DFT results

[r²SCAN+U] iron tetrafluoride [P2_12_12]: net moment per formula unit = 0.00 μB
[r²SCAN+rVV10] Ti2Ni3As4 [P-3m1] (remark: the magnetic order is undecided): net moment per formula unit = 0.12 μB
[r²SCAN] Lu2CoMnO6 [P2_1/c]: net moment per formula unit = 6.0 μB
[HSE06] Mo4AlS8 [I-4m2] (remark: another spin order may be lower): net moment per formula unit = 1.00 μB
[PBE] Hf2ZrCrN4 [Pmm2] (remark: another spin order may be lower): net moment per formula unit = 2.51 μB
[PBE] YScMn2O6 [P-3m1] (remark: another spin order may be lower): net moment per formula unit = 7.82 μB
[HSE12s] Ni2PdO4 [Cmmm] (remark: not the ground state): net moment per formula unit = 4.00 μB
[r²SCAN+rVV10] ZnZrTe3 [P2_1/m]: net moment per formula unit = 0.00 μB
[r²SCAN+rVV10] CeAg8Te6 [R-3]: net moment per formula unit = 0.00 μB
[r²SCAN] FeCo9Pt2 [P3m1] (remark: another spin order may be lower): net moment per formula unit = 19.87 μB
[r²SCAN] Ba2CoB2O6 [R-3m] (remark: another spin order may be lower): net moment per formula unit = 3.00 μB
[r²SCAN] Li3VO4 [I-42m]: net moment per formula unit = 0.00 μB
[r²SCAN] PuFeC2 [Amm2]: net moment per formula unit = 3.75 μB
[r²SCAN] Ag2PdCoF7 [Imma] (remark: another spin order may be lower): net moment per formula unit = 2.8 μB
[HSE06] GdScCu4 [Pnnm] (remark: another spin order may be lower): net moment per formula unit = 7.45 μB
[LDA] Sr2MnO2Cl2 [I4/mmm] (remark: other calculations of this phase find no net moment): net moment per formula unit = 4.35 μB
[r²SCAN] EuIr4B4 [P42/n]: net moment per formula unit = 0.00 μB
[r²SCAN+rVV10] SnSi5 [C2/m]: net moment per formula unit = 0.00 μB
[r²SCAN] kuramite Cu3SnS4: net moment per formula unit = 0.00 μB
[r²SCAN] Ni2Ta9S6 [P-62m]: net moment per formula unit = 0.00 μB
[r²SCAN+U] RbPbCuF6 [Imma]: net moment per formula unit = 0.00 μB
[optB88-vdW+SOC] UCu2Si2 [I4/mmm]: net moment per formula unit = 0.00 μB
[PBE] B1 lutetium monoselenide: net moment per formula unit = 0.00 μB
[r²SCAN+U+rVV10] LuCrF5 [C2/c] (remark: the magnetic order is undecided): net moment per formula unit = 4.00 μB